LiTb5Sn3 (P6_3/mcm) / r2SCAN / local magnetic moment on Li excluding 4f moments 0.09 μB / local magnetic moment on Sn excluding 4f moments -0.06 μB